## K2TlScCl6 (R3)
r2SCAN+rVV10 results
ΔEf: -2.2 eV per atom

## Mg3Ta3W2Au4 (P4mm)
DFT (r2SCAN) results
ΔEf: -0.3 eV per atom

## ordered PbSe0.8Te0.2 (I4/mmm)
PET-MAD-S 1.6 (machine-learned potential) results
ΔEf: -0.6 eV per atom

## defect chalcopyrite HgGa2Se4 (I-4)
optB88-vdW results
ΔEf: -0.5 eV per atom